Computed values

compound & symmetry & functional & remark & net moment [μB/formula unit] \\
\hline
NiSb$_2$O$_6$ & P4$_2$/mnm & r2SCAN+U & - & 0.00 \\
TiIrF$_5$ & P$\bar{1}$ & r2SCAN+U & - & 0.00 \\
Ni$_3$BeSi$_4$ & R$\bar{3}$m & DFT-r2SCAN & - & 0.00 \\
PtVO$_2$ & Cmc2$_1$ & r2SCAN+U & the magnetic order is undecided & 1.07 \\
Ca$_2$CrO$_4$ & I4/mmm & PBEsol+SOC & another spin order may be lower & 1.87 \\
36H-SiC & P3m1 & DFT-r2SCAN & - & 0.00 \\
MoCu5 & R32 & DFT-r2SCAN & another spin order may be lower & 1.44 \\
Na$_3$AgPu$_2$Se$_6$ & C2/m & r2SCAN+rVV10 & - & 0.00 \\
Pb2(IO3)F3 & C2/m & r2SCAN+rVV10 & - & 0.00 \\
spinel ZnCr2S4 & Fd-3m & DFT-PBE & - & 6.00 \\
Na$_3$OsO$_5$ & P3$_1$21 & DFT-r2SCAN & - & 0.00 \\
RuIr$_2$Co & P4/mmm & DFT (LDA) & doubtful & 0.90 \\
MgZn$_{17}$P$_4$Se$_4$S$_8$ & P$\bar{4}$2m & r2SCAN+rVV10 & - & 0.00 \\
LiMnSnO$_4$ & Imma & r2SCAN+U & - & 0.00 \\
K$_2$LaNb$_5$O$_{15}$ & P4/mbm & DFT-r2SCAN & - & 0.00 \\
Ca$_2$ErTaO$_6$ & P2$_1$/c & DFT-r2SCAN & 4f moments left out & 0.00 \\
CsAlF$_3$ & Fm$\bar{3}$m & DFT-r2SCAN & - & 0.00 \\
ScRhGe$_2$ & Pnma & DFT-r2SCAN & - & 0.00 \\
Rh3Cu2Sb & P-62m & DFT-r2SCAN & - & 0.00 \\
FrOsF$_6$ & R$\bar{3}$ & DFT-PBEsol & other calculations of this phase find no net moment & 3.00 \\
YMg3Rh & P21/m & DFT-r2SCAN & - & 0.00 \\
AgGaTe$_2$ & I$\bar{4}$2d & r2SCAN+rVV10 & - & 0.00 \\
MnPt$_3$Ga$_2$ & P$\bar{3}$m1 & DFT-HSE06 & not the ground state & 4.45 \\
FeZn & Pm-3m & HSE03 & another spin order may be lower & 2.90 \\